DFT results

According to r2SCAN+rVV10, a random mixed crystal of Sb1.75Rh0.25Se3 [P1] (remark: The cell didn't keep the structure that is given, since its atoms moved up to 1.3 Å from their sites, so its values are those of a distorted form) has a mean atomic volume of 27.3 Å³ per atom.
At the r2SCAN level, a (1 1 1) slab of Ag3Sn [Fm-3m] (terminated by half a plane of Ag over Ag and Sn) shows a shift of the outer Ag atoms toward the vacuum, relative to the slab midplane of -0.49 angstrom.
At the r2SCAN level, HfZr12Al3 [P4/mmm] shows a lightness (L*) of 81, a colour parameter a* of -1, a CIELAB b* of 2 and a CIELAB chroma C* of 2.
At the SevenNet-l3i5 (machine-learned potential) level, ScRu4Sn6 [I-42m] shows a heat of formation of -0.29 eV/atom.
At the r2SCAN level, suolunite (Ca2Si2O5(OH)2·H2O) shows an electronic dielectric constant of 2.68, an ε_ionic of 4.84, a refractive index n of 1.64, a birefringence of 0.010, a below-gap reflectance of 0.058 and an αel of 14.1 Å³ per formula unit. In the lab, it shows a refractive index of 1.623 (suolunite, at 589 nm, greatest principal value).
At the r2SCAN level, a (1 0 1) slab of EuCu4Al8 [I4/mmm] (terminated by half a plane of Al over EuCu2Al2) shows a vacuum work function of 3.85 eV.
According to r2SCAN, Ni4Pd4Ag [I4/mmm] has a computed Eg of 0.00 eV.
According to PBEsol, at the ground state's structure, Cs2SrCaI6 [P21/c] has an estimated depth of the Ce³⁺ 5d level below the conduction band edge of 1.83 eV.
At the r2SCAN level, La8RuAu2C [P-1] shows a local magnetic moment on Ru of -0.06 Bohr magnetons.
According to r2SCAN+rVV10, YInTe2 [P2/m] has a mean atomic volume of 34.4 Å³ per atom.
At the r2SCAN shifted to the HSE06 gap level, CeLuCu2O2S2 [P4mm] shows a computed absorption onset energy minus bandgap of 0.01 eV, a lowest photon energy with direct absorption coefficient α_dir ≥ 10 μm⁻¹ of 3.20 eV, an optical absorption coefficient for vertical transitions at a wavelength of 589 nm of 0.00 per μm and a limiting efficiency of a 0.5-micrometre-thick solar cell based on the direct absorption spectrum of 10.7 %.
At the r2SCAN level, cadmium selenide [R3m] shows a computed Eg of 1.08 eV. As measured, CdSe (phase not stated) has a band gap of 1.7 eV (n-type electrode).